Within r2SCAN meta-GGA, Mn2RuAl [F-43m] is found to have a volume of the conventional unit cell (Z = 4) of 221.9 Å³.
Cd3ZnS3Te [R3m, no. 160] was studied in DFT (PBEsol), where its cell volume (hexagonal axes) equals 608.2 Å³ and its number of formula units Z equals 3.
calcium zinc nitride (CaZn2N2) [P-3m1, no. 164] was studied in revTPSS, where its cell volume equals 61.50 Å³, its number of formula units Z equals 1 and its volume per atom equals 12.30 Å³.
intermetallic DyTi2Co2 [Fmmm, no. 69] was studied in r2SCAN meta-GGA (remark: doubtful: the cell isn't fully relaxed), where its conventional cell volume equals 334.4 Å³, its number of formula units Z equals 4 and its volume per atom equals 16.72 Å³.